First-principles data

## RbHgF2Br in P21/m, (110) surface, 7.8 Å film
HISS results
surface ionization potential (IP): 8.15 eV

## BaPdO$_{3}$ in P6$_{3}$mc, hole carriers
HSE06 + SOC results
highest power factor normalised by the relaxation time at 300 K: 20 ×10¹⁰ W/(m K² s)
highest power factor normalised by the relaxation time at 600 K: 31 ×10¹⁰ W/(m K² s)
highest power factor normalised by the relaxation time at 900 K: 37 ×10¹⁰ W/(m K² s)

## K$_{2}$NaZn$_{2}$H$_{5}$C$_{4}$O$_{14}$ in P2$_{1}$/c
r2SCAN+rVV10 results
mean Bader charge on potassium atoms: 0.89 e
mean Bader charge on sodium atoms: 0.89 e
mean Bader charge on zinc atoms: 1.41 e
mean Bader charge on hydrogen atoms: 0.64 e
mean Bader charge on carbon atoms: 2.36 e
mean Bader charge on oxygen atoms: -1.30 e

## PrOBr in P4/nmm, hole carriers
hybrid DFT (HSE06) results
highest power factor normalised by the relaxation time at 300 K: 33 ×10¹⁰ W/(m K² s)
highest power factor normalised by the relaxation time at 600 K: 64 ×10¹⁰ W/(m K² s)
highest power factor normalised by the relaxation time at 900 K: 85 ×10¹⁰ W/(m K² s)

## HgMn$_{3}$Te$_{4}$ in P$\bar{4}$m2
r2SCAN+rVV10 results
maximum atomic magnetic moment μ$_{max}$: 4.35 Bohr magnetons
μ_0M_s: 0.00 T
magnetic energy difference ΔE = E$_{other}$ − E$_{FM}$ (lowest-energy other order): -93 meV per magnetic atom

## La2Pt3Si in Pmm2
AM05 results
enthalpy of formation: -1.06 eV per atom

## Hf$_{2}$TiS$_{5}$Se in Cm, ultrathin sheet, 1 ML
SCAN+rVV10 results
cleavage energy: 0.27 J/m^2

## Ag2ZnSiS4 in Pc
hybrid DFT (HSE06) results
lowest formation energy of an A$_{B}$ + B$_{A}$ antisite defect pair: 0.51 eV

## Hf$_{2}$Ir in Fd$\bar{3}$m
DFT-PBEsol results
enthalpy of formation: -0.67 eV per atom

## anti-ThCr2Si2-type Dy$_{2}$BiO$_{2}$
DFT (r2SCAN) results
bulk elastic modulus: 78 GPa

## ZrIr2Si in Cmcm, (001) surface, 6.9 Å film
DFT-PBEsol results
density of states within about 0.2 eV of the Fermi energy: 0.824 states/eV per atom

## Ta$_{3}$Ti$_{3}$Ge$_{2}$Si in P$\bar{6}$2m
DFT (r2SCAN) results
volume: 16.0 Å3/atom